formula & symmetry & system & method & remark & result \\
\hline
monoclinic ZrO2 & - & carbon–fluorine defect pair (C_O–F_i) & HSE06 & C_O–F_i(+2) can rearrange into a lower defect; C_O–F_i(0) can rearrange into a lower defect; the host may rearrange around C_O–F_i(0); C_O–F_i can rearrange into a lower defect & ε(0/2+) − Ev 3.03 eV; Ec − ε(0/2+) 2.18 eV \\
NiIBr & P63mc & - & r2SCAN+U+rVV10 & - & splitting between the top valence band and the next same-spin band 0.00 eV \\
PtSnTe & Pbca & - & r2SCAN & - & heat of formation -0.57 eV/atom \\
SrCoO6I & P312 & - & PBEsol & - & min. optical phonon freq. at Γ (imag. as negative) 124.0 1/cm \\
SiS2 & - & sheet & HSE06+D3 & - & calculated VBM–CBM gap 2.31 eV \\
MgVBr4 & P2/m & - & HSE06 & - & calculated VBM–CBM gap 4.34 eV \\
ordered Ta0.25Nb0.75P & Cm & titanium at the niobium position (site 3 of 3), 11.1% Ti & r2SCAN & - & calculated energy of the lowest unoccupied state relative to the highest occupied state 0.000 eV \\
CaMnSb2 & P4/nmm & (101) facet, 7.9 Å film & r2SCAN & not the ground state; doubtful & WF 3.94 eV \\
Li2ThPt2 & R-3m & - & r2SCAN & - & crystal density 11.47 g/cm^3; signed distance to the hull of all other phases (positive above) -23 meV/atom; atomization energy per atom 4.99 eV/atom; density of states at the Fermi energy 0.40 per eV per atom \\
HfMoCN & P-6 & - & optB88-vdW & - & DOS within ~0.4 eV of EF 0.448 states/eV per atom \\
Y4Hf3 & I4/mmm & +2% biaxial strain in the (001) plane & PET-OMat-S (machine-learned potential) & - & volume 27.9 Å³ per atom \\
Ti2Co2NiCuInGa & Pmm2 & double counting: fixed, bands: r2scan, kelvin: 600 & r2SCAN+DMFT at 600 K with a fixed double counting, paramagnetic & - & DMFT gap in the paramagnetic phase 0.0 eV; largest dynamically screened local magnetic moment along a single axis in the paramagnetic phase (DMFT) 0.56 Bohr magnetons; largest instantaneous local magnetic moment along one axis from DMFT 1.58 Bohr magnetons \\
PbFCl-type CaHBr & - & - & r2SCAN+rVV10 & - & incompressibility 30 GPa \\
Rb2CdCl4 & I4/mmm & - & HSE06 & - & calculated smallest valence-to-conduction band separation at the same k-point 5.07 eV; calculated fundamental gap including spin–orbit effects 4.58 eV \\
InGaAs2 channel with an amorphous Hf0.6B0.4O1.8 dielectric & - & - & dielectric-dependent PBE0 & a learned potential made the glass; this method failed its lab check & calculated Eg of the dielectric 7.011 eV \\
Sc4As3Te & Cmmm & - & PBEsol & - & heat of formation -1.39 eV/atom \\
Fe5Ga & Cmmm & - & r2SCAN & - & energy lowering from the most stable collinear to a spiral spin structure 0.0 meV per magnetic atom; share of the cost of twisting the spins removed by exchange frustration 45 %; spin-spiral turn angle between the closest neighbors that turn, measured from collinear alignment 0.00 deg; spin-spiral rotation angle per unit length 0 ° per nm \\
BaSbO(BO3) & Pnma & - & r2SCAN & - & αe 4.90; binding energy of the electron polaron 182 meV; effective mass of the electron polaron 3.4 m_e; effective longitudinal optical phonon frequency 35 meV \\
FrBrF2 & R-3m & - & r2SCAN & - & effective hole mass parallel to the ab plane 8.8 m_e; c-axis hole mass mh,c 8.6 m_e \\
interface of Ba0.5Pb0.5Hf0.25Ti0.75O3 with PbTiO3 on PbTiO3(001) & - & - & a dielectric-dependent hybrid + SOC & this method failed a lab check: barrier for electrons & conduction-band offset (PbTiO3 minus Ba0.5Pb0.5Hf0.25Ti0.75O3) 0.018 eV \\
NbSe & P-6m2 & - & SCAN & - & volume 17.9 Å³ per atom \\
Y5As4Te & Immm & - & r2SCAN+rVV10 & - & bare intraband plasma frequency ħω_p 3.24 eV; unscreened plasma energy (minimum over polarisation directions) 2.74 eV; lowest bulk plasmon energy 1.05 eV; above-plasmon transparency window width 0.45 eV; solar absorptance of an opaque sample 64 %; fraction of daylight transmitted by a 10-nm-thick film 43 % \\
otavite (CdCO3) & - & - & revPBE & - & aggregate shear modulus 28.9 GPa; isotropic modulus of elasticity E 77.3 GPa; aggregate Poisson's ratio 0.337; elastic stiffness coefficient c11 145 GPa; elastic stiffness coefficient c12 73.4 GPa; elastic stiffness coefficient c13 55.2 GPa \\
Sc2RuAgC & P4/mmm & - & SevenNet-0 (machine-learned potential) & - & min. optical phonon freq. at Γ (imag. as negative) -105.9 1/cm \\